With r2SCAN+D3(BJ), we obtain for elemental phosphorus (Pm-3m) a unit cell volume of 14.09 Å³ and a number of atoms in the cell of 1. Calculations on CaZnAsN (P4/nmm) with HSE06 yield a conventional cell volume (8 atoms) of 139.5 Å³. With SevenNet-l3i5 (machine-learned potential), we obtain for Cs<sub>4</sub>CuKO<sub>2</sub>Te (P4/mmm) a volume of the unit cell (9 atoms) of 332.4 Å³. With r2SCAN, we obtain for Nb<sub>3</sub>O<sub>6</sub>Sc (P6<sub>3</sub>22) a volume of the conventional unit cell (Z = 2) of 237.6 Å³ and a volume per atom of 11.88 Å³.